Simulation summary

| crystal | space group | functional | unit cell volume [Å³] | number of atoms in the cell | volume per atom [Å³] |
|---|---|---|---|---|---|
| Mg2Zn2SiN4 | P63cm | r2SCAN | 612.4 | 54 | 11.34 |